Computed values

We ran PET-OMat-S (machine-learned potential) on La2MnRh2 (Immm, #71) and found that its volume of the unit cell (10 atoms) is 222.0 Å³ and its volume per atom is 22.20 Å³. When In2O (P63mc) is calculated with PBEsol, the cell volume (6 atoms) is 115.3 Å³. When HeCoF3 (I41/a) is calculated with r2SCAN+U, the unit cell volume is 540.4 Å³ and the number of formula units Z is 8. We ran r²SCAN on B3PAsSb (Imm2, #44) and found that its cell volume V (12 atoms) is 172.3 Å³ and its volume per atom is 14.36 Å³. When Pd4CuAg4 (I4/mmm, #139) is calculated with r²SCAN, the cell volume is 279.7 Å³, the number of atoms in the cell is 18 and the volume per atom is 15.54 Å³. We ran PBEsol on CoPd3 (P63/mmc, #194) and found that its volume of the conventional unit cell is 110.1 Å³ and its number of atoms in the cell is 8. When diamond (C) is calculated with r²SCAN, the unit-cell volume (8 atoms) is 45.14 Å³. When Ir4Fe (R-3m, #166) is calculated with N12, the unit cell volume (hexagonal axes, Z = 3) is 203.8 Å³. We ran r2SCAN+rVV10 on SnTe (Cmc21, #36) and found that its unit cell volume is 258.5 Å³ and its number of formula units Z is 4. We ran r2SCAN+rVV10 on Cu2GeTe3 (P1, #1) and found that its conventional cell volume (24 atoms) is 633.8 Å³. When MnNbBr6 (P-31m) is calculated with r2SCAN+U+rVV10, the volume of the conventional unit cell (8 atoms) is 236.3 Å³ and the volume per atom is 29.54 Å³. We ran r²SCAN on Pd2Al3O7 (P3, #143) and found that its unit cell volume is 351.0 Å³ and its number of formula units Z is 3. We ran PET-OMat-S (machine-learned potential) on Mn2P2O7 (P21/c, #14) and found that its volume of the unit cell (Z = 2) is 260.9 Å³. When ScZnGaAl (Pmmm, #47) is calculated with HISS, the unit cell volume is 66.76 Å³ and the number of formula units Z is 1. We ran r²SCAN on Mn5Ga3 (Cmmm, #65) and found that its volume of the unit cell is 227.4 Å³, its number of atoms in the cell is 16 and its volume per atom is 14.21 Å³. When NbCdCl4 (C2/m, #12) is calculated with r2SCAN+D3(BJ), the unit cell volume is 303.6 Å³ and the number of atoms in the cell is 12. We ran MACE-MPA-0 (machine-learned potential) on Cs2Pt (P63/mmc, #194) and found that its unit cell volume (Z = 2) is 252.4 Å³. We ran EAM (force field) on Ti5TaPt6 (Cmmm) and found that its cell volume V is 389.7 Å³ and its number of atoms in the cell is 24. When RuRhAl2 (P4/mmm, #123) is calculated with PBEsol, the unit cell volume is 52.47 Å³ and the number of atoms in the cell is 4. We ran r2SCAN+U on Sr2FeTaO6 (P21/c, #14) and found that its unit cell volume (Z = 2) is 250.6 Å³. When CaF2 (Fm-3m, #225) is calculated with PET-OMAD-S (machine-learned potential), the volume of the conventional unit cell is 159.1 Å³ and the number of formula units Z is 4. When chalcopyrite CdGeAs2 is calculated with r²SCAN, the unit cell volume (16 atoms) is 403.2 Å³. We ran r²SCAN on Ti3Mn5 (Im-3m) and found that its volume of the conventional unit cell is 196.4 Å³ and its number of atoms in the cell is 16. When CrRuSb6 (C2/m, #12) is calculated with r2SCAN+rVV10, the unit-cell volume is 830.4 Å³, the number of atoms in the cell is 32 and the volume per atom is 25.95 Å³.